Computed values

With AM05, we obtain for Cs3Bi2I6Cl3 in P-3m1 a conventional cell volume of 617.0 Å³, a number of formula units Z of 1 and a volume per atom of 44.07 Å³.
With SevenNet-0 (machine-learned potential), we obtain for CaIrAlO6 in P-31c a conventional cell volume (Z = 2) of 222.9 Å³ and a volume per atom of 12.38 Å³.
With MACE-MPA-0 (machine-learned potential), we obtain for LiMnZrS4 in Imma a cell volume (28 atoms) of 579.2 Å³.
With r²SCAN-L, we obtain for RbMgH2F in P4/mmm a unit cell volume of 66.84 Å³ and a number of atoms in the cell of 5.
With r2SCAN, we obtain for PtGaO4 in I41md a cell volume of 250.8 Å³ and a number of atoms in the cell of 24.
Calculations on Ni4Zn2AlGe in P4/mmm with r2SCAN yield a cell volume V (Z = 1) of 93.76 Å³.
With r2SCAN, we obtain for Sc2Te in P63mc a cell volume V of 159.2 Å³ and a number of atoms in the cell of 6.
Calculations on rock-salt SnTe in Fm-3m with PBEsol yield a volume of the conventional unit cell of 248.8 Å³ and a number of atoms in the cell of 8.
With PBEsol, we obtain for Sn2SSe in P4/mmm a volume of the unit cell of 99.62 Å³, a number of formula units Z of 1 and a volume per atom of 24.91 Å³.
Calculations on CaY2Pd2 in P4/mbm with r2SCAN yield a unit-cell volume of 243.7 Å³, a number of atoms in the cell of 10 and a volume per atom of 24.37 Å³.
With r2SCAN, we obtain for MgZr2O5 in C2/m a unit-cell volume (Z = 2) of 200.8 Å³.
With PET-OMAD-S (machine-learned potential), we obtain for LaTa2Ge2 in I4/mmm a cell volume of 201.9 Å³ and a number of atoms in the cell of 10.